[r²SCAN] ZnMg3O4 (Cm), neutral V_Mg, lattice site 2a (0.25 0 0.92), μ_Mg at the Mg-rich limit: formation energy = 9.2 eV
[GGA-PBEsol] Ni7Pd (Fm-3m), neutral Ni_Pd, 32-atom host supercell, Ni-rich regime: formation energy = 0.0 eV
[r²SCAN] Ba2YC2O6F3 (Pbcn), neutral V_F, F-rich growth conditions, 4c site at fractional coordinates (0, 0.1, 0.25): formation energy = 6.7 eV
[PET-OMat-S (machine-learned potential)] Y6GeP2Se3 (P-1), neutral P_Se (site 2 of 2), 36-site supercell, all Δμ = 0 relative to the elemental phases: formation energy = 0.5 eV
[r²SCAN] tetragonal perovskite strontium stannate, neutral V_O, Wyckoff position 8h (0.2, 0.7, 0), in the O-rich limit (remark: Another defect let the crystal relax to a form that is 4 meV per atom lower, so the crystal is unstable at 0 K, and these numbers are for the undistorted form): formation energy = 4.6 eV
[AM05] Cu2RbCs3P2 (Pm), neutral Cu_P (10-fold site), 32-site supercell, all Δμ = 0 relative to the elemental phases (remark: doubtful: it includes the strain energy of another functional's geometry): formation energy = 3.6 eV
[r²SCAN] shannonite (dilead oxycarbonate), neutral V_O, lattice site 4a (0.04 0.82 0.07), μ_O at the O-rich limit: formation energy = 3.7 eV
[PET-OMat-S (machine-learned potential)] ZrMg14Ca (P-6m2), neutral V_Mg (next to 1 Ca, 10 Mg and 1 Zr), 32-site supercell, all Δμ = 0 relative to the elemental phases: formation energy = 0.7 eV
[r²SCAN] BiMg2O6P (Cmcm), neutral V_O, in the oxygen-rich limit, 8e position at fractional coordinates 0.17, 0, 0: formation energy = 4.6 eV
[r²SCAN+rVV10] rhombohedral tungsten disulphide, neutral V_W, W-rich growth conditions: formation energy = 6.8 eV
[SevenNet-l3i5 (machine-learned potential)] Zn2Cd4S5Te (Cm), neutral V_Cd (site 1 of 4), 24-site supercell, all Δμ = 0 relative to the elemental phases: formation energy = 2.7 eV
[optPBE-vdW] SnSi3 (Cm), neutral Cu_i, 40-atom host supercell, Sn-rich regime (remark: doubtful: it includes the strain energy of another functional's geometry): formation energy = 1.4 eV
[vdW-DF-C09] Tl3Cs2Br5 (C2/m), neutral F_i, 30-site supercell, all Δμ = 0 relative to the elemental phases (remark: doubtful: it includes the strain energy of another functional's geometry): formation energy = -1.7 eV
[r²SCAN] RbLiWO4 (I-4), neutral Li vacancy, 28-atom cell, from the pure elements: formation energy = 6.1 eV
[GGA-PBEsol] PtRu6Ta5 (C2/m), neutral V_Ta (site 2 of 3), 24-site supercell, all Δμ = 0 relative to the elemental phases (remark: doubtful: it relaxed to a cell whose proportions differ from the given one's by over 8%): formation energy = 3.3 eV
[r²SCAN] TaO2F (Imma), neutral Ta vacancy, 32-atom cell, from the pure elements: formation energy = 16.4 eV
[r²SCAN] rocksalt scandium mononitride (Fm-3m), neutral V_N, N-rich growth conditions: formation energy = 3.3 eV
[PET-OMat-S (machine-learned potential)] Al2In6P5As3 (P1), neutral V_In (site 2 of 6), 32-site supercell, all Δμ = 0 relative to the elemental phases: formation energy = 3.5 eV
[r²SCAN+D3(BJ)-ATM] BaV2F6 (P-31m), neutral V vacancy, 27-atom cell, from the pure elements (remark: not the ground state; doubtful: it includes the strain energy of another functional's geometry): formation energy = 0.9 eV
[HSE] Pb2TeO5 (P-1), neutral Te_Pb (site 2 of 2), 32-site supercell, all Δμ = 0 relative to the elemental phases: formation energy = 0.1 eV
[r²SCAN+rVV10] AlZn (P4/nmm), neutral O_i, 32-atom host supercell, Al-rich regime (remark: doubtful): formation energy = -3.7 eV